{"compound": "In2GeSe", "space_group": "I-42d", "system": "Ge on In's site", "method": "HSE", "transition level ε(+1/0) measured from the VBM [eV]": 0.49, "transition level ε(+1/0) measured down from the CBM [eV]": 0.00}
{"compound": "anti-Ruddlesden–Popper Ca4Bi2O", "system": "O monovacancy", "method": "DD-RSH-CAM", "remark": "further charges may be stable", "transition level ε(+1/0) measured from the VBM [eV]": 0.87, "transition level ε(+1/0) measured down from the CBM [eV]": 0.67}